{"formula": "Sr4GaSb", "sg": "#62", "case": "pair: Ga Sb", "xc": "PET-MAD, in a cluster expansion on structures that the potential relaxed and DFT didn't", "disordering temperature by a learned potential's cluster expansion [K]": 1870, "share of antisites at 1000 K by a learned potential's cluster expansion [%]": 5.7, "ordering energy by a learned potential's cluster expansion [meV per atom]": 38}